Q: What does r²SCAN give for Sc8Te (scandium telluride) (P-62m, no. 189)?
A: The zero-point volume expansion is 0.41 % of volume, the average atomic volume at 300 K is 24.72 Å^3/atom, the mass density at 300 K is 3.64 g/cm3, the static bulk modulus is 60 GPa, the incompressibility at 0 K is 59 GPa and the incompressibility at 300 K is 58 GPa.